HSE run on RbKLi2Se2 [P4mm], -1.5% biaxial strain in the (110) plane finished: calculated VBM–CBM gap = 3.44 eV
r2SCAN+rVV10 run on CaZnAsCl [R-3m] finished: calculated VBM–CBM gap = 1.33 eV
r²SCAN run on NiPt3Sn [Pnma] finished: calculated VBM–CBM gap = 0.00 eV
HSE06+D3 run on C6H6AlIO2 [P-1, triclinic] finished: calculated VBM–CBM gap = 4.07 eV